DFT results

HfMn₂Te₄ (space group C2/m, No. 12) by r²SCAN+rVV10 → distance to the convex hull 57 meV per atom, cohesive energy 4.06 eV/atom, density 7.06 g/cm3, spin-orbit-corrected formation energy per atom -0.681 eV/atom
IrMoV₂ (space group P4/mmm, No. 123) by r²SCAN → mean V spin magnetic moment including the spin polarization it induces 0.41 μB
PdRhMgSb (space group F4̄3m, No. 216), Sb-121 Moessbauer spectrometry by r²SCAN → Sb IS vs. InSb 2.45 mm/s, quadrupolar coupling constant at the Sb nucleus 0.00 mm/s
Mo₂TaTi₂ (space group R3̄m, No. 166) by r²SCAN → intensity reflection coefficient at 450 nm 53 %, intensity reflection coefficient at 550 nm 53 %, intensity reflection coefficient at 633 nm 55 %, intensity reflection coefficient at 650 nm 56 %
VLiF₆ (space group C2/m, No. 12), (100) facet, film thickness 11.3 Å by GGA-PBEsol → calculated band-gap energy 2.84 eV
HfNb3Zn8 (space group P3m1) by r²SCAN → ΔHf -0.23 eV/atom
InZn₂Au₂Ca (space group P3̄m1, No. 164) by r²SCAN → density of states at the Fermi level with spin-orbit coupling 0.32 per eV per atom
C₄H₅N₃O₅ (space group P1̄, No. 2) by LDA (remark: doubtful) → average electron effective mass 4.95 m0
SnO(001)/TiS₃(001) heterojunction by r²SCAN+rVV10 with HSE06 band edges → barrier height for holes going from SnO to TiS₃ 0.51 eV, barrier height for electrons going from TiS₃ to SnO -0.33 eV
Sr2Mg6RhIr (space group Fm-3m) by r²SCAN → density of states at the Fermi level with spin-orbit coupling 0.42 per eV per atom
SnZnBaSb₂ (space group Cmc2₁, No. 36) by r²SCAN+rVV10 → ΔHf -0.53 eV/atom
VBaAs₂O₈ (space group C2/m, No. 12) by HSE → maximum local spin moment 0.985 μB